PBEsol run on PtCo₃Si₄ [No. 38] finished: unit-cell volume = 188.1 Å³, number of atoms in the cell = 16, volume per atom = 11.76 Å³
r2SCAN+rVV10 run on C₁₇H₁₆O₅ [No. 2] finished: unit cell volume (76 atoms) = 681.7 Å³, volume per atom = 8.970 Å³
PBEsol run on UNiP₂ [No. 129] finished: volume of the conventional unit cell (Z = 2) = 122.3 Å³
PET-OMAD-S (machine-learned potential) run on CsCl-type LaZn [No. 221] finished: unit cell volume (2 atoms) = 49.72 Å³